First-principles data

Calculations on F2 Fe2 Li3 O8 P2 (P1̄) with r2SCAN+U yield a unit cell volume of 177.0 Å³ and a number of formula units Z of 1.
With r²SCAN, we obtain for Pb6Se5S (P-62m) a unit cell volume of 352.7 Å³ and a number of formula units Z of 1.
With r²SCAN, we obtain for K2Bi(IO3)5 (Aem2) a unit cell volume (92 atoms) of 1570 Å³ and a volume per atom of 17.06 Å³.
With r²SCAN, we obtain for SrAg2Zn4 (I4/mmm) a unit cell volume of 255.5 Å³ and a number of atoms in the cell of 14.
Calculations on TiO2 (P3221) with r²SCAN yield a unit cell volume of 177.1 Å³ and a number of atoms in the cell of 9.
Calculations on Bi3 S12 Sb3 Sc2 (R3) with SevenNet-l3i5 (machine-learned potential) yield a unit cell volume (hexagonal axes, 60 atoms) of 1602 Å³.
With r²SCAN, we obtain for In3 Mg8 Sn2 (Cmmm) a unit cell volume of 653.1 Å³ and a number of formula units Z of 2.
With r²SCAN, we obtain for Ge1 Ni2 Tm6 (Immm) a unit cell volume of 825.8 Å³ and a number of formula units Z of 4.
With MACE-MPA-0 (machine-learned potential), we obtain for Hf2 O9 Pb3 Ta1 (P3̄m1) a unit cell volume (15 atoms) of 212.4 Å³.
With r²SCAN, we obtain for C2 Hf8 K1 N8 (P2/m) a unit cell volume (Z = 1) of 266.2 Å³ and a volume per atom of 14.01 Å³.
With r²SCAN, we obtain for CaZn7O12 (Im-3) a unit cell volume (40 atoms) of 410.5 Å³.
Calculations on Mn1 Np2 Se6 Tl2 (C2/m) with r2SCAN+rVV10 yield a unit cell volume of 655.2 Å³ and a number of formula units Z of 2.